formula, symmetry, system, theory, heat-carrier mean free path (median) [nm], median group velocity of heat-carrying phonons [km/s], median relaxation time τ of the heat carriers [ps]
Sr3ZnON2, P4/mmm, at 300 K, r2SCAN, 24, 2.6, 8.9
BaHfSi3O9, P-6c2, T/K = 300, r2SCAN, 41, 2.9, 11
Co5FeS8, F-43m, T/K = 300, r2SCAN, 110, 3.3, 27
WC-type molybdenum phosphide, -, T/K = 600, r2SCAN, 43, 3.9, 11
BaYCuSe3, Cmcm, T/K = 300, r2SCAN+rVV10, 19, 1.9, 11
Ca2MnFeO5, Pnma, at 600 K, r2SCAN+U, 11, 3.4, 2.6
LiTaO2, P6_3/mmc, T/K = 600, r2SCAN, 15, 3.6, 4.4
SrMg2(PO4)2, P-3, T/K = 300, r2SCAN, 5.1, 2.8, 2.0
α-iron trifluoride, -, T/K = 300, r2SCAN+U, 11, 3.0, 3.9
KAs4O6I, P6/mmm, at 300 K, r2SCAN+rVV10, 5.5, 3.0, 2.1
chalcopyrite zinc germanium arsenide, I-42d, T/K = 300, r2SCAN, 210, 2.6, 70
RbCaSb, P4/nmm, at 600 K, r2SCAN+rVV10, 6.8, 1.7, 3.8
double perovskite NaGdMgWO6, -, T/K = 300, r2SCAN, 55, 2.9, 16
Ba2H2Se, P-3m1, T/K = 300, r2SCAN+rVV10, 49, 1.8, 27
Ba2YbIrO6, Fm-3m, at 600 K, r2SCAN, 6.7, 2.4, 3.5
Sm3CuSiS7, P6_3, T/K = 300, r2SCAN, 45, 2.5, 17